Calculated properties

compound  space group  functional  net magnetization [μB per atom]
V₃SbO₁₀  Pc, no. 7  r2SCAN+rVV10  0.00